Calculated properties

* KZnSb (P6_3/mmc, #194): r2SCAN+rVV10 K root mean square displacement (1D RMSD) at 0 K 0.066 Å, Zn root mean square displacement (1D RMSD) at 0 K 0.050 Å, Sb root mean square displacement (1D RMSD) at 0 K 0.043 Å
* Zr8C3ON3 (R-3m): r2SCAN real relative permittivity (n² − k²) at 633 nm -6.9, imaginary part of the relative permittivity at 633 nm 14
* PbSn2Cd2Te5 (I4mm, #107): PBEsol formation energy per atom -0.28 eV per atom
* Ba2AmB6O12 (R-3, #148): r2SCAN energy above hull (E_hull) 29 meV/atom, cohesive energy 6.54 eV per atom, ρ 4.59 g/cm³, formation energy with SOC -2.836 eV per atom
* LiTbSe2 (R-3m, #166), Mg-on-Tb substitution (Mg_Tb), under the most favorable growth conditions for the defect: r2SCAN with HSE06 band edges formation energy E_f of the defect with charge +1 for a Fermi level at the top of the valence band 0.99 eV, formation energy E_f of the defect with charge 0 for a Fermi level at the top of the valence band 1.05 eV, formation energy E_f of the defect with charge -1 for a Fermi level at the top of the valence band 1.21 eV
* La2USe5 (Pnma, #62): r2SCAN+rVV10 max. atomic-sphere spin moment ms 1.96 μB, avg. spin splitting (VBM − 1 eV to VBM) 0.010 eV, average spin splitting within 1 eV above the conduction band minimum 0.005 eV
* Na2Cu2TiTe4 (C2/m, #12): r2SCAN+rVV10 D(EF) 0.14 per eV per atom
* zincblende boron arsenide: HSE06 + spin-orbit coupling ni(900 K) 1.4e+15 cm⁻³
* ordered PtS0.6SeTe0.4 (P3m1, #156), at 6 gigapascals: optB88-vdW DOS near EF (about ±0.4 eV) 0.291 states/eV per atom
* Ti2NiPdGe2 (Pm): r2SCAN electron effective mass 1.10 m₀
* VHf2TaC4 (R-3m), neutral N interstitial, 32-atom cell: HSE06 DOS near EF (about ±0.4 eV) 0.238 states/eV per atom
* BaNiIn (C2/m, #12): r2SCAN D(EF) 0.58 per eV per atom
* EuBeH4 (Pnma, #62): r2SCAN me*[010] 0.99 m₀, electron effective mass along the c axis 1.1 m₀, me*[100] 1.3 m₀
* Mg2AgZn16 (R3m): r2SCAN principal EFG component Vzz at the Ag site 4.08 ×10²¹ V/m², EFG asymmetry (Ag) 0.00
* P42/mnm IrO2(100) on P-4m2 CdZnTe2(112) [zincblende (110)], fit 3: r2SCAN+rVV10 minimum distance across the interface d_min 1.94 Å, dipole-induced potential shift at the interface 1.15 eV
* MnPd5Au2 (I4/mmm, #139): r2SCAN size of the spin moment per manganese atom with spin-orbit interaction included 4.31 μB
* Ba2Bi2O2Te3 (C2/m, #12): r2SCAN+rVV10 shifted to the HSE06 gap calculated onset–gap separation (E_onset − E_gap) 0.16 eV, E_onset (direct absorption, α = 10/μm) 2.05 eV, limiting efficiency of a 0.5-micrometre-thick solar cell based on the direct absorption spectrum 23.8 %
* Ba3PtSe2 (Immm): r2SCAN + spin-orbit coupling VB spin splitting 0.00 meV, α (VB spin splitting) 0.00 eV Å, energy separation of the spin-split conduction bands 0.00 meV, spin-splitting strength α in the conduction band 0.00 eV Å
* Hg2AsCl (Pmma, #51): r2SCAN+rVV10 per-atom electron population of the occupied Hg(5d) states 9.9, band center ε_5d − E_VBM of occupied Hg states -6.17 eV, per-atom electron population of the occupied As(4s) states 1.8, band center ε_4s − E_VBM of occupied As states -10.47 eV, per-atom electron population of the occupied As(4p) states 4.1, band center ε_4p − E_VBM of occupied As states -2.10 eV
* Rb2ZnMnF6 (Fm-3m, #225): r2SCAN+U principal EFG component Vzz at the Rb site 0.00 ×10²¹ V/m², principal EFG component Vzz at the Zn site 0.005 ×10²¹ V/m², EFG asymmetry (Zn) 0.00, absolute value of the nuclear quadrupole coupling constant of zinc 0.015 MHz, highest Zn NQR frequency 0.005 MHz, principal EFG component Vzz at the Mn site 0.008 ×10²¹ V/m²
* YMg11Ni (C2/m, #12): r2SCAN ε2^inter(0.5 eV) 104, ε2^inter(0.75 eV) 60, ε2^inter(1 eV) 38, ε2^inter(1.25 eV) 32, ε2^inter(1.5 eV) 31, ε2^inter(2 eV) 22
* TaVGe (P-62m, #189): r2SCAN ρλ figure of merit along the worst transport axis 52.2 ×10⁻¹⁶ Ω m², transport spin polarisation -27 %
* Ba2MgZnAs2F2 (P-4m2): r2SCAN modulus of rigidity 31 GPa, Young's modulus of elasticity 78 GPa
* periclase (magnesium oxide), complex of a F-on-O substitution and a F-on-O substitution (F_O–F_O): r2SCAN lowest energy found at a separation of 4.21 Å relative to the nearest-neighbor pair (charge state +2) -0.04 eV
* Bi2MgS4 (R-3m): r2SCAN+rVV10 modulus of rigidity 23.4 GPa, Young's modulus of elasticity 58.8 GPa, Poisson ratio 0.25, ρ 5.69 g/cm³, B 35.8 GPa, Ranganathan–Ostoja-Starzewski anisotropy index 1.1
* ZnSc2Se4 spinel: r2SCAN electron–LO-phonon coupling constant αe 0.631, electron polaron binding energy Ep 21 meV, polaron-renormalized electron effective mass 0.26 m₀, hole Fröhlich coupling constant 0.980, polaronic binding energy of a hole 33 meV, hole effective mass including the polaron correction 0.77 m₀
* BaCoN (Pnma): r2SCAN ΔE to next VB (same spin) 0.00 eV
* Cd0.636Ge0.364Se (P6_3mc, #186), configurationally random alloy: r2SCAN+rVV10 (remark: The cell didn't keep the structure that is given, since its atoms moved up to 2.4 Å from their sites, so its values are those of a distorted form) average Cd–Se bond length 2.67 Å, average Ge–Se bond length 2.76 Å
* ordered Mg2Ge0.5Si0.5 (Cmmm, #65): Meep, on r2SCAN wire-grid polarizer extinction ratio at 365 nm 37.6 dB, wire-grid transmittance T at λ = 365 nm 67 %
* RbY2CuS4 (Cmcm, #63), electron transport: r2SCAN + spin-orbit coupling 300 K Seebeck coefficient when doped to 1e+18 carriers per cubic centimeter -482 μV K⁻¹, 300 K Seebeck coefficient when doped to 1e+19 carriers per cubic centimeter -287 μV K⁻¹, 300 K Seebeck coefficient when doped to 1e+20 carriers per cubic centimeter -118 μV K⁻¹, 300 K Seebeck coefficient when doped to 1e+21 carriers per cubic centimeter -26 μV K⁻¹
* amorphous Zr2Al2O7, interstitial O, mean over sites: HSE06 (remark: this method failed its lab check; a learned potential made the glass) transition level (0/-2) above Ev 2.06 eV, transition level (0/-2) below Ec 3.22 eV
* Y3Pd2Ag (P4/mmm): r2SCAN avg. Bader vol. (Y) 16.1 Å3, avg. Bader vol. (Pd) 28.1 Å3, avg. Bader vol. (Ag) 29.0 Å3